Calculated properties

Calculations on n-type carriers in spinel Al2HgSe4 with HSE06 with spin–orbit coupling yield a (S²σ/τ)_max at T = 600 K subject to abs(S) ≥ 100 μV/K of 3.0 ×10¹⁰ W/(m K² s) and a (S²σ/τ)_max at T = 900 K subject to abs(S) ≥ 100 μV/K of 6.2 ×10¹⁰ W/(m K² s).

Calculations on Cl6FeMnTl (#149) with r2SCAN+U+rVV10 yield a chlorine electric field gradient (V_zz) of 8.61 ×10²¹ V/m², an asymmetry parameter η of the Cl EFG tensor of 0.99, an abs(C_Q) for Cl of 17.0 MHz and a frequency of the uppermost Cl NQR line of 9.80 MHz.